compound	symmetry	theory	remark	computed binding energy of the exciton associated with the optical gap [eV]
Ga2Te3	Cc	the Wannier-Mott model (on r2SCAN's masses and permittivity)	by the Wannier-Mott model	0.02